{"compound": "Ag1 H4 Li3", "space_group": "Pmn2_1", "method": "HSE06+D3", "unit-cell volume [Å³]": 147.7, "number of atoms in the cell": 16}
{"compound": "Ba4 F14 Zn3", "space_group": "P-62m", "method": "DFT (r2SCAN)", "conventional cell volume (21 atoms) [Å³]": 323.4, "volume per atom [Å³]": 15.40}